Calculated properties

Q: What does r²SCAN give for monoclinic Rb₄Pb₉ (space group P2₁/m)?
A: The average Bader volume of Rb is 34.6 Å^3 and the average Bader volume of Pb is 45.9 Å^3.

Q: What does r2SCAN+rVV10 give for rhombohedral Nb₂WTe₄Se₂ (space group R3m)?
A: The average Bader volume of Nb is 15.4 Å^3, the average Bader volume of W is 15.8 Å^3, the average Bader volume of Te is 31.6 Å^3 and the average Bader volume of Se is 26.2 Å^3.